TlCd2MnBr8 in P-1; r2SCAN+U+rVV10; computed minimum direct band gap 0.30 eV; computed band gap with SOC 0.22 eV
LiAg₂LaCl₆ in No. 146; hybrid DFT (HSE06); computed minimum direct band gap 4.35 eV; computed band gap with SOC 4.30 eV
c-Zr₃N₄ in No. 220; DFT (r2SCAN); computed minimum direct band gap 1.00 eV; vs experimental value: band gap = 1.6 eV (cubic Th3P4 type, direct; spectroscopy combined with theory, soft X-ray spectroscopy)
Cs₃CdGaTe₄ in No. 19; hybrid DFT (HSE06); computed minimum direct band gap 2.69 eV; mass per unit volume 4.28 g/cm3; signed distance to the hull of all other phases (positive above) 17 meV per atom
Rb₂PdF₄ in No. 123; DFT (r2SCAN); computed minimum direct band gap 2.08 eV
SrAmTiO4 in I4mm; hybrid DFT (HSE06); computed minimum direct band gap 0.85 eV
CoTiTaO₆ in No. 102; hybrid DFT (HSE06); computed minimum direct band gap 2.79 eV; computed band gap with SOC 2.79 eV
C₄H₉N₃O₆ in No. 1; hybrid DFT (HSE06); computed minimum direct band gap 5.59 eV; computed band gap with SOC 5.56 eV